{"formula": "Pb2SeTe", "sg": "Pmn2_1", "case": "(100) slab, 9.1 Å film", "xc": "DFT (r2SCAN)", "surface ionization energy [eV]": 4.75}
{"formula": "ilmenite NaBiO3", "sg": "R-3", "case": "(0001) surface", "xc": "DFT (r2SCAN)", "surface ionization energy [eV]": 6.05}
{"formula": "monoclinic Ca2Nb2O7", "case": "(10-1) slab, O-terminated, with O and Ca beneath, from the bulk band edges", "xc": "hybrid DFT (HSE06)", "surface ionization energy [eV]": 7.66}
{"formula": "orthorhombic SrCuO2", "case": "(010) slab, O-terminated, with Sr beneath, from the bulk band edges", "xc": "hybrid DFT (HSE06)", "surface ionization energy [eV]": 4.16}